{"formula": "Pt5AlP", "sg": "P4/mmm", "xc": "r²SCAN", "volume of the conventional unit cell [Å³]": 104.6, "number of atoms in the cell": 7}
{"formula": "Ga₇Te₁₀ (gallium telluride)", "sg": "R32, No. 155", "xc": "MACE-MPA-0 (machine-learned potential)", "volume of the conventional unit cell (hexagonal axes, 102 atoms) [Å³]": 3421}
{"formula": "GeVTe₃", "sg": "R3̄, No. 148", "xc": "r²SCAN+rVV10", "volume of the conventional unit cell (hexagonal axes, Z = 6) [Å³]": 852.8}
{"formula": "4H-germanium", "sg": "P6₃/mmc, No. 194", "xc": "GGA-PBE", "volume of the conventional unit cell (8 atoms) [Å³]": 193.2}
{"formula": "elemental sulfur", "sg": "C2/m, No. 12", "xc": "MS2", "volume of the conventional unit cell (6 atoms) [Å³]": 115.1}
{"formula": "Sr₅GeAs₂", "sg": "I4/mmm, No. 139", "xc": "r²SCAN", "volume of the conventional unit cell (Z = 2) [Å³]": 637.3}
{"formula": "Cu2AlBS4", "sg": "I-4", "xc": "HSE", "volume of the conventional unit cell [Å³]": 261.8, "number of atoms in the cell": 16, "volume per atom [Å³]": 16.36}
{"formula": "In₂SrF₄ (indium strontium fluoride)", "sg": "I4/mmm, No. 139", "xc": "r²SCAN+rVV10", "volume of the conventional unit cell (14 atoms) [Å³]": 250.5}
{"formula": "TaCr3Ga2C2", "sg": "P3m1", "xc": "r²SCAN", "volume of the conventional unit cell (8 atoms) [Å³]": 100.4}
{"formula": "Ba₂ZnH₂O₂", "sg": "I4/mmm, No. 139", "xc": "HSE", "volume of the conventional unit cell (14 atoms) [Å³]": 235.1}
{"formula": "Nb₄CrSi₃ (niobium chromium silicide)", "sg": "I4/mcm, No. 140", "xc": "GGA-PBEsol", "volume of the conventional unit cell (Z = 4) [Å³]": 473.3}
{"formula": "CCl₃F₃Si", "sg": "C2/m, No. 12", "xc": "BEEF-vdW", "volume of the conventional unit cell [Å³]": 705.9, "number of formula units Z": 4}
{"formula": "Hf2CoNi3Si4", "sg": "Cm", "xc": "r²SCAN", "volume of the conventional unit cell [Å³]": 265.0, "number of formula units Z": 2}
{"formula": "L10 NiFe", "sg": "P4/mmm", "xc": "EAM (force field)", "volume of the conventional unit cell (Z = 1) [Å³]": 22.67}
{"formula": "Cs₂NaP (cesium sodium phosphide)", "sg": "P6₃/mmc, No. 194", "xc": "rSCAN", "volume of the conventional unit cell [Å³]": 318.2, "number of formula units Z": 2}
{"formula": "Li₇TaO₆ (lithium tantalum oxide)", "sg": "R3, No. 146", "xc": "r²SCAN+rVV10", "volume of the conventional unit cell (hexagonal axes) [Å³]": 382.6, "number of formula units Z": 3, "volume per atom [Å³]": 9.110}